Simulation summary

Calculations on Ag2BaCdF2Te2 in P4mm, tetragonal with r2SCAN yield a unit-cell volume of 182.0 Å³, a number of formula units Z of 1 and a volume per atom of 22.75 Å³.
Calculations on OSc2Se2 in C2/m, monoclinic with r2SCAN yield a conventional cell volume of 405.4 Å³, a number of formula units Z of 4 and a volume per atom of 20.27 Å³.
Calculations on RuPtAl2 intermetallic in P4/mmm, tetragonal with r2SCAN yield a cell volume V (4 atoms) of 54.40 Å³.
With r²SCAN+U, we obtain for Ca8Fe6O48Si16SnZn in C2, monoclinic a conventional cell volume (160 atoms) of 1843 Å³ and a volume per atom of 11.52 Å³.
Calculations on Sr2OsO6 in P-3 with HSE06 yield a cell volume (9 atoms) of 115.4 Å³.
With PBEsol, we obtain for Br5Cs2IMo in I4mm, tetragonal a unit cell volume (Z = 2) of 620.9 Å³.
With LDA, we obtain for LiMgAs in F-43m a unit-cell volume of 225.9 Å³, a number of atoms in the cell of 12 and a volume per atom of 18.83 Å³.
With optB88-vdW, we obtain for Li2O in Fm-3m a volume of the unit cell (Z = 4) of 97.32 Å³.
With optB88-vdW, we obtain for ordered ZnSn0.5Si0.5O3 in R3, rhombohedral a conventional cell volume (hexagonal axes, 30 atoms) of 308.1 Å³ and a volume per atom of 10.27 Å³.
With GAM, we obtain for PtCuAl in Ama2 (remark: doubtful: it relaxed to a cell whose proportions differ from the given one's by over 8%) a unit cell volume of 167.5 Å³ and a number of formula units Z of 4.
Calculations on Co2As (cobalt arsenide) in I4/mmm, tetragonal with HSE06 yield a conventional cell volume (Z = 2) of 73.85 Å³.
With HSE06, we obtain for CdHg3Te4 in Amm2 a cell volume of 563.3 Å³ and a number of atoms in the cell of 16.